Calculated properties

Crystal; Symmetry; Method; ε2^inter(3 eV); ε2^inter(5 eV)
NiRh4Pd; P4/mmm; r²SCAN; 15; 4.4